Computed values

crystal  space group  case  functional  remark  energy of substitution [eV]
Fe₃B₄  Immm, #71  Ga dopant on a B site (Ga_{B}) (9-fold site), 1 in 20  HSE06 hybrid DFT  doubtful  2.50
orthorhombic CaZrO₃  Pnma, #62  Cd dopant on a Zr site (Cd_{Zr}), 1 in 8  SOGGA11  doubtful: it includes the strain energy of another functional's geometry  10.92
Y₃C  Immm, #71  Ca dopant on an Y site (Ca_{Y}) (site 1 of 2), 1 in 27  HSE06 hybrid DFT  -  0.58
TiCuAl5  R3m  V substituting for Ti, 1 in 4  r2SCAN meta-GGA  doubtful: it includes the strain energy of another functional's geometry  0.27
orthorhombic Ga2Se3  Imm2  Cd substituting for Ga, 1 in 18  HSE06 hybrid DFT  -  0.99
Mg₂Ir₅CuB₂  P4/mbm, #127  Pt dopant on an Ir site (Pt_{Ir}) (4-fold site), 1 in 20  DFT-LDA  doubtful: it includes the strain energy of another functional's geometry  -0.15
Cd₄HgSe₂Te₃  Cm, #8  Bi dopant on a Te site (Bi_{Te}) (site 2 of 3), 1 in 9  r2SCAN+D3(BJ)-ATM  -  1.44
CaZnGe  P6₃/mmc, #194  Ni dopant on a Zn site (Ni_{Zn}), 1 in 8  DFT-LDA  -  0.48
Hf₅IrGa₂  Fmmm, #69  Sc dopant on a Hf site (Sc_{Hf}) (6-fold site), 1 in 20  r2SCAN+SOC  doubtful: it includes the strain energy of another functional's geometry  0.00
Chevrel-phase SrMo₆Se₈  -  W dopant on a Mo site (W_{Mo}), 1 in 12  GGA-PBEsol  -  0.50
ZrS  P4/nmm, #129  Au dopant on a Zr site (Au_{Zr}), 1 in 16  GGA-PBEsol  -  2.61
InGa₄Al₃N₈  Cm, #8  B dopant on an Al site (B_{Al}) (site 3 of 3), 1 in 9  SevenNet-0 (machine-learned potential)  -  2.48
CdZnTe₂  P1, #1  Cu dopant on a Zn site (Cu_{Zn}) (site 1 of 3), 1 in 6  TM  doubtful: it includes the strain energy of another functional's geometry  1.20
TaSi₂  P3₂12, #153  K dopant on a Ta site (K_{Ta}), 1 in 9  r2SCAN+rVV10  -  6.93
In₂Te₅  P1, #1  Si dopant on an In site (Si_{In}) (site 2 of 2), 1 in 8  MACE-MPA-0+D3(BJ) (machine-learned potential)  doubtful  1.13
Au₇In₆Sn₂  R3, #146  Sb dopant on a Sn site (Sb_{Sn}) (10-fold site), 1 in 4  PET-OMAD-S (machine-learned potential)  -  0.00
Ga2SnBi2  I4/mmm  Pb substituting for Sn, 1 in 5  SOGGA11  doubtful: it includes the strain energy of another functional's geometry  0.15
InSeS  P2₁/c, #14  Cd dopant on an In site (Cd_{In}), 1 in 8  HSE06 hybrid DFT  doubtful: it includes the strain energy of another functional's geometry  1.40
MgCu4In  F-43m  Ag substituting for Cu, 1 in 16  HSE06 hybrid DFT  -  0.29
SnGe4  Cm  Bi substituting for Sn (site 1 of 2), 1 in 6  PET-OMAD-S (machine-learned potential)  -  0.71